CaRuCl6 (space group C2/m)
functional: r2SCAN+rVV10
net moment per formula unit: 0.00 μB

Ag4Mg8Al3CrTe16 (space group P-4m2)
functional: r²SCAN
remark: the magnetic order is undecided
magnetic moment per formula unit: 3.00 μB

K3O(NO2) (space group I4cm)
functional: r²SCAN
net moment: 0.00 μB/formula unit

Na2SrPb (space group P63/mmc)
functional: r2SCAN+rVV10
M_tot per f.u.: 0.00 Bohr magnetons

ThTcGaH2 (space group Cmcm)
functional: r²SCAN
M_tot per f.u.: 0.00 Bohr magnetons

MnFeAsO6 (space group P-421m)
functional: r2SCAN+U
total magnetic moment: 0.00 μB per formula unit

Pb4Sn2TaAsO13 (space group P21)
functional: r²SCAN
total magnetic moment: 0.00 μB per formula unit

SrGa2B2O7 (space group Cmcm)
functional: r²SCAN
magnetic moment: 0.00 μB/formula unit

RbNiVO4 (space group Pnma)
functional: r²SCAN
magnetic moment: 0.00 μB/formula unit

Zr2VMo3 (space group P63/mmc)
functional: GGA-PBE
total magnetic moment per formula unit: 0.00 μB

Ta2S3 (space group P-62m)
functional: r²SCAN
magnetic moment: 0.00 μB per formula unit

MgHfAs2 (space group I41/amd)
functional: r²SCAN
total magnetic moment: 0.00 μB per formula unit

Cs3Sr2F7 (space group I4/mmm)
functional: r2SCAN+rVV10
net magnetic moment: 0.00 μB/formula unit

Cd2In4Bi (space group P-1)
functional: r²SCAN
total spin moment: 0.00 μB/formula unit

dichromium phosphide (space group Pnma)
functional: r²SCAN
net moment: 0.00 μB/formula unit

Tl2Sn2S3 (space group C2/c)
functional: r²SCAN
net magnetic moment: 0.00 μB per formula unit

CaCu2Si2 (space group I4/mmm)
functional: r²SCAN
magnetic moment: 0.00 μB per formula unit

CrNi2 (space group C2/m)
functional: r²SCAN
magnetic moment: 0.38 μB/formula unit

FePbGe (space group Ima2)
functional: r²SCAN
remark: another spin order may be lower
magnetic moment: 2.09 μB per formula unit

Nb2V3Si3B (space group Cmcm)
functional: r²SCAN
total magnetic moment per formula unit: 0.00 μB

MnWV4 (space group F-43m)
functional: WC
remark: another spin order may be lower
net magnetic moment: 1.73 μB/formula unit

BC2N (space group Cm)
functional: r2SCAN+rVV10
net magnetic moment: 0.00 μB per formula unit

Mo6Os7Ir2N3 (space group Pmm2)
functional: r²SCAN
magnetic moment: 0.00 μB per formula unit

Gd3Ta4Ge4 (space group I4/mmm)
functional: r²SCAN
magnetic moment: 22.47 μB/formula unit

CsNdS2 (space group R-3m)
functional: r2SCAN+rVV10
remark: 4f moments left out
net moment: 0.00 μB/formula unit

GdAgO (space group P4/nmm)
functional: GGA-PBEsol
remark: another spin order may be lower
total magnetic moment per formula unit: 6.97 μB

ZrSiO (space group P4/nmm)
functional: r²SCAN
net magnetic moment: 0.00 μB/formula unit

Sb2SI (space group R-3m)
functional: rev-vdW-DF2
total magnetic moment: 0.00 μB/formula unit

BiTaO4 (space group C2/c)
functional: r²SCAN
total spin moment: 0.00 μB/formula unit

CdMn3O4 (space group R-3m)
functional: r2SCAN+U
M_tot per f.u.: 0.00 Bohr magnetons

Ti3Ag2ZnGa6 (space group P4/mmm)
functional: r2SCAN+rVV10
total spin moment per formula unit: 0.00 μB

InSn2Te4 (space group R-3m)
functional: r2SCAN+rVV10
magnetic moment: 0.00 μB per formula unit